{"compound": "Ba2YHO3", "space_group": "P4/nmm", "system": "V_O center, site 2c at 0.25 0.25 0.92, in the growth that favours it most", "method": "r²SCAN with HSE06 band edges", "remark": "further charges may be stable", "formation energy (EF = Eg/2) [eV]": -1.37}
{"compound": "In4Sn3O12", "space_group": "P1", "system": "V_O center, site 1a at 0.57 0.1 0.46, in the growth that favours it most", "method": "r²SCAN with HSE06 band edges", "remark": "further charges may be stable", "formation energy (EF = Eg/2) [eV]": -2.00}
{"compound": "ordered Cd0.25Zn0.75Te", "space_group": "P-43m", "system": "Al_Zn center, in the growth that favours it most", "method": "r²SCAN+rVV10 with HSE06 band edges", "formation energy (EF = Eg/2) [eV]": 0.16}
{"compound": "CaMgGe", "space_group": "Pnma", "system": "As_Ge center, in the growth that favours it most", "method": "r²SCAN with HSE06 band edges", "remark": "further charges may be stable", "formation energy (EF = Eg/2) [eV]": 0.30}
{"compound": "ZnTe", "space_group": "P63mc", "system": "I on Te's site, site 2b at 1/3 2/3 0.84, in the growth that favours it most", "method": "r²SCAN+rVV10 with HSE06 band edges", "remark": "further charges may be stable", "formation energy (EF = Eg/2) [eV]": 0.75}
{"compound": "Ca2SnO4", "space_group": "Pbam", "system": "O_i center, in the growth that favours it most", "method": "r²SCAN with HSE06 band edges", "formation energy (EF = Eg/2) [eV]": 1.89}
{"compound": "CsSi(P2O7)F", "space_group": "P21", "system": "Ba on Cs's site, in the growth that favours it most", "method": "r²SCAN with HSE06 band edges", "formation energy (EF = Eg/2) [eV]": 1.20}
{"compound": "As2Se3", "space_group": "C2/m", "system": "Mg on As's site, site 4i at 0.3 0 0.86, in the growth that favours it most", "method": "r²SCAN+rVV10 with HSE06 band edges", "formation energy (EF = Eg/2) [eV]": 0.02}